{"formula": "Ba2CuZn6Ga", "sg": "R-3m", "xc": "r2SCAN", "product of resistivity and electron mean free path along the least favourable axis [×10⁻¹⁶ Ω m²]": 22.9}
{"formula": "MnPdAu", "sg": "Cm", "xc": "r2SCAN", "product of resistivity and electron mean free path along the least favourable axis [×10⁻¹⁶ Ω m²]": 30.7}
{"formula": "Y3Bi2As", "sg": "P-3m1", "xc": "r2SCAN+rVV10", "product of resistivity and electron mean free path along the least favourable axis [×10⁻¹⁶ Ω m²]": 67.4}
{"formula": "YIn2Sn", "sg": "P4/mmm", "xc": "r2SCAN", "product of resistivity and electron mean free path along the least favourable axis [×10⁻¹⁶ Ω m²]": 12.6}
{"formula": "HfAl2Ge", "sg": "I4/mmm", "xc": "r2SCAN", "product of resistivity and electron mean free path along the least favourable axis [×10⁻¹⁶ Ω m²]": 15.0}
{"formula": "LaMo6Se4S4", "sg": "P1", "xc": "r2SCAN", "product of resistivity and electron mean free path along the least favourable axis [×10⁻¹⁶ Ω m²]": 102}
{"formula": "Ba3PtBi3", "sg": "C2/m", "xc": "r2SCAN+rVV10", "product of resistivity and electron mean free path along the least favourable axis [×10⁻¹⁶ Ω m²]": 138}
{"formula": "AgAl5", "sg": "P-3m1", "xc": "r2SCAN", "product of resistivity and electron mean free path along the least favourable axis [×10⁻¹⁶ Ω m²]": 9.80}
{"formula": "CaCu2Zn2", "sg": "I4/mmm", "xc": "r2SCAN", "product of resistivity and electron mean free path along the least favourable axis [×10⁻¹⁶ Ω m²]": 17.6}
{"formula": "Hf2ZrN2", "sg": "R-3m", "xc": "r2SCAN", "product of resistivity and electron mean free path along the least favourable axis [×10⁻¹⁶ Ω m²]": 25.3}
{"formula": "HfZr2Ru3", "sg": "P4/mmm", "xc": "r2SCAN", "product of resistivity and electron mean free path along the least favourable axis [×10⁻¹⁶ Ω m²]": 19.8}
{"formula": "YAu4Zn2", "sg": "I4/mmm", "xc": "r2SCAN", "product of resistivity and electron mean free path along the least favourable axis [×10⁻¹⁶ Ω m²]": 13.2}
{"formula": "MgIr2O6", "sg": "P42/mnm", "xc": "r2SCAN", "product of resistivity and electron mean free path along the least favourable axis [×10⁻¹⁶ Ω m²]": 97.3}
{"formula": "Cu3Ag", "sg": "C2/m", "xc": "r2SCAN", "product of resistivity and electron mean free path along the least favourable axis [×10⁻¹⁶ Ω m²]": 8.34}
{"formula": "Ti3Rh2Pt", "sg": "Cmmm", "xc": "r2SCAN", "product of resistivity and electron mean free path along the least favourable axis [×10⁻¹⁶ Ω m²]": 11.1}
{"formula": "VNiRuGe", "sg": "I-4m2", "xc": "r2SCAN", "product of resistivity and electron mean free path along the least favourable axis [×10⁻¹⁶ Ω m²]": 41.2, "spin polarisation of the current [%]": 41}
{"formula": "MoCrNi2", "sg": "I4/mmm", "xc": "r2SCAN", "product of resistivity and electron mean free path along the least favourable axis [×10⁻¹⁶ Ω m²]": 15.4}
{"formula": "CaLa4Mg5", "sg": "P4/mmm", "xc": "r2SCAN", "product of resistivity and electron mean free path along the least favourable axis [×10⁻¹⁶ Ω m²]": 33.6, "spin polarisation of the current [%]": 0.0}
{"formula": "HfMn4Ni15", "sg": "P4/mmm", "xc": "r2SCAN", "product of resistivity and electron mean free path along the least favourable axis [×10⁻¹⁶ Ω m²]": 25.9, "spin polarisation of the current [%]": 29}
{"formula": "LaNiIr2", "sg": "R-3m", "xc": "r2SCAN", "product of resistivity and electron mean free path along the least favourable axis [×10⁻¹⁶ Ω m²]": 23.0}
{"formula": "Ca2Pd3Al", "sg": "R-3m", "xc": "r2SCAN", "product of resistivity and electron mean free path along the least favourable axis [×10⁻¹⁶ Ω m²]": 19.7}
{"formula": "SrRuGa6", "sg": "P4/mmm", "xc": "r2SCAN", "product of resistivity and electron mean free path along the least favourable axis [×10⁻¹⁶ Ω m²]": 18.1}
{"formula": "LuCuSb2", "sg": "P4/nmm", "xc": "r2SCAN", "product of resistivity and electron mean free path along the least favourable axis [×10⁻¹⁶ Ω m²]": 48.1}
{"formula": "NiAl2Si", "sg": "P-3m1", "xc": "r2SCAN", "product of resistivity and electron mean free path along the least favourable axis [×10⁻¹⁶ Ω m²]": 13.7}